Simulation summary

## K2ZrO3 (Cmmm)
WC results
cell volume (12 atoms): 188.7 Å³
volume per atom: 15.72 Å³

## Hg₃CdTe₄ (P4̄3m)
r2SCAN+rVV10 results
cell volume: 277.8 Å³
number of formula units Z: 1
volume per atom: 34.72 Å³

## PtAuPb₂ (P3̄m1)
PBEsol results
cell volume: 93.62 Å³
number of formula units Z: 1

## MgIn₃Sc₄Ni₂ (Amm2)
r2SCAN results
cell volume: 399.1 Å³
number of formula units Z: 2

## MnSc3AlHf2Nb5O24 (P-1)
r2SCAN results
cell volume (Z = 2): 822.2 Å³

## C₁₄H₂₀N₂O₃ (C2)
r2SCAN+rVV10 results
cell volume: 1250 Å³
number of formula units Z: 4

## Cu₂SnGeO₆ (R3)
MACE-MPA-0 (machine-learned potential) results
cell volume (hexagonal axes, 30 atoms): 328.7 Å³
volume per atom: 10.96 Å³

## Zr₂CAs (P6₃/mmc)
r2SCAN results
cell volume (Z = 4): 263.7 Å³
volume per atom: 16.48 Å³

## InZn4VO7 (P63/mmc)
PBE+U results
cell volume: 325.8 Å³
number of formula units Z: 2

## bcc platinum
PBE results
cell volume: 31.52 Å³
number of atoms in the cell: 2

## Mg₃CdO₄ (P6̄m2)
PBEsol results
cell volume (8 atoms): 99.35 Å³

## SrCo₂Pb₂ (I4/mmm)
r2SCAN results
cell volume: 223.7 Å³
number of formula units Z: 2
volume per atom: 22.37 Å³

## RePdPt₇Pb (I4/mmm)
r2SCAN results
cell volume (Z = 4): 634.0 Å³

## germanium
PET-OMat-S (machine-learned potential) results
cell volume: 191.9 Å³
number of atoms in the cell: 8
volume per atom: 23.99 Å³

## zincblende zinc sulfide (F4̄3m)
PBEsol results
cell volume (Z = 4): 153.9 Å³

## AmP (Fm-3m)
PBEsol results
cell volume (8 atoms): 178.6 Å³
volume per atom: 22.33 Å³

## hexagonal close-packed molybdenum
r2SCAN results
cell volume: 31.95 Å³
number of atoms in the cell: 2
volume per atom: 15.97 Å³

## YLuN₂ (P3̄m1)
MACE-MPA-0 (machine-learned potential) results
cell volume (Z = 3): 169.5 Å³
volume per atom: 14.12 Å³

## Mn2O3 (C2/c)
r2SCAN+U results
cell volume: 207.2 Å³
number of atoms in the cell: 20
volume per atom: 10.36 Å³

## Sr2Sn2Se3Te3 (Cm)
PBEsol results
cell volume (20 atoms): 626.6 Å³

## SrSn₃Se₄ (Pm)
r2SCAN+rVV10 results
cell volume: 222.8 Å³
number of atoms in the cell: 8

## VAl₈ (I4/mmm)
SevenNet-0 (machine-learned potential) results
cell volume: 282.6 Å³
number of atoms in the cell: 18
volume per atom: 15.70 Å³

## ScIrSn (P6̄2m)
r2SCAN results
cell volume (Z = 3): 169.3 Å³
volume per atom: 18.81 Å³

## tau-manganese aluminum
LDA results
cell volume: 24.59 Å³
number of formula units Z: 1

## C₄H₅N₃O₅ (P1̄)
HSE06+D3 results
cell volume: 327.9 Å³
number of formula units Z: 2
volume per atom: 9.644 Å³

## Cs₃VF₈ (P6₃mc)
r2SCAN+U results
cell volume (24 atoms): 462.0 Å³

## Na2CdGe (F-43m)
PBE+SOC results
cell volume (16 atoms): 355.3 Å³

## Y₅Mg₂Fe₂ (Cmce)
r2SCAN results
cell volume: 951.8 Å³
number of atoms in the cell: 36

## Sn4H6Cl10Si4 (P-1)
HSE06+D3 results
cell volume: 662.8 Å³
number of formula units Z: 1

## CsLiMgO₂ (C2/m)
MACE-MPA-0 (machine-learned potential) results
cell volume (20 atoms): 322.1 Å³

## TmMgPt₂ (Fm3̄m)
PBE results
cell volume: 296.5 Å³
number of atoms in the cell: 16

## Rb2OsO2F4 (C2/m)
PBEsol results
cell volume (Z = 2): 295.6 Å³